When MoTe2 (molybdenum ditelluride) (P21/m, #11) (at 1 gigapascals) is calculated with PBEsol+DMFT, the γ is 3.309 mJ/(mol K²).
When BaCu4O4 (P4/nbm, #125) is calculated with r²SCAN, the distance to the convex hull is 66 meV/atom, the crystal binding energy relative to isolated atoms is 4.33 eV atom⁻¹, the density of states at the Fermi level is 0.41 per eV per atom, the unrenormalized Sommerfeld coefficient γ_0 is 8.64 mJ/(mol K²) and the density ρ is 5.68 g cm⁻³.
When CaGa2O4 (calcium gallate) (Fd-3m, #227) is calculated with r²SCAN, the Cv (T = 50 K) is 14.7 J/(mol K), the Cv (T = 100 K) is 51.8 J/(mol K), the Cv (T = 200 K) is 107.8 J/(mol K), the Cv (T = 298 K) is 135.8 J/(mol K), the Cv (T = 600 K) is 163.1 J/(mol K) and the Cv (T = 1000 K) is 170.1 J/(mol K).
We ran r²SCAN on Fe3IrP2 (Pmc21, #26) and found that its distance to the convex hull is 129 meV/atom, its crystal binding energy relative to isolated atoms is 4.95 eV atom⁻¹, its density of states at the Fermi level is 0.21 per eV per atom, its unrenormalized Sommerfeld coefficient γ_0 is 3.00 mJ/(mol K²), its density ρ is 10.14 g cm⁻³ and its formation energy per atom including spin-orbit coupling is -0.295 eV atom⁻¹.
We ran r²SCAN on Sr2Cu3GaAl4 (P-4m2, #115) and found that its distance to the convex hull is 98 meV/atom, its crystal binding energy relative to isolated atoms is 3.53 eV atom⁻¹, its density of states at the Fermi level is 0.42 per eV per atom, its unrenormalized Sommerfeld coefficient γ_0 is 9.9 mJ/(mol K²) and its density ρ is 4.62 g cm⁻³.
When ScZrSb2 (I41/amd, #141) is calculated with r2SCAN+rVV10, the distance to the convex hull is 53 meV/atom, the crystal binding energy relative to isolated atoms is 4.88 eV atom⁻¹, the density of states at the Fermi level is 0.48 per eV per atom, the unrenormalized Sommerfeld coefficient γ_0 is 4.52 mJ/(mol K²), the density ρ is 6.36 g cm⁻³ and the formation energy per atom including spin-orbit coupling is -0.931 eV atom⁻¹.
We ran GGA-PBEsol on Mg4Ag3PtSb4 (P-43m, #215) and found that its linear CTE α_avg (300 K) is 14.56 ppm/°C, its heat-capacity-weighted average of the mode Grüneisen parameters at 300 K is 1.785, its C_p at 300 K is 294.7 J/(mol K) and its absolute entropy at 298.15 K is 453.0 J/(mol K).
When TiTaNb2 (F-43m, #216) is calculated with GGA-PBEsol, the min. optical phonon freq. at Γ (imag. as negative) is 98.56 cm⁻¹, the linear CTE α_avg (300 K) is 8.245 ppm/°C, the heat-capacity-weighted average of the mode Grüneisen parameters at 300 K is 1.746, the C_p at 300 K is 101.72 J/(mol K) and the absolute entropy at 298.15 K is 154.20 J/(mol K).
We ran PBEsol+DMFT on VMn2Ga (I4/mmm) and found that its γ is 46.04 mJ/(mol K²).
We ran r²SCAN on MnFe14Ir (Cmmm) and found that its distance to the convex hull is 40 meV/atom, its crystal binding energy relative to isolated atoms is 4.75 eV atom⁻¹, its density of states at the Fermi level is 0.57 per eV per atom, its unrenormalized Sommerfeld coefficient γ_0 is 21.6 mJ/(mol K²), its density ρ is 8.76 g cm⁻³ and its formation energy per atom including spin-orbit coupling is -0.023 eV atom⁻¹.
We ran r2SCAN+rVV10 on Sb4Te3 (R-3m, #166) and found that its phonon entropy at 50 K is 68.6 J/(mol K), its phonon entropy at 100 K is 157.5 J/(mol K), its phonon entropy at 200 K is 268.1 J/(mol K), its phonon entropy at 298 K is 336.0 J/(mol K), its phonon entropy at 600 K is 457.1 J/(mol K) and its phonon entropy at 1000 K is 546.0 J/(mol K).
We ran r2SCAN+rVV10 on Ag2GaSe3 (Cc) and found that its distance to the convex hull is 70 meV/atom, its crystal binding energy relative to isolated atoms is 3.22 eV atom⁻¹, its density of states at the Fermi level is 0.57 per eV per atom, its unrenormalized Sommerfeld coefficient γ_0 is 8.10 mJ/(mol K²) and its density ρ is 5.83 g cm⁻³.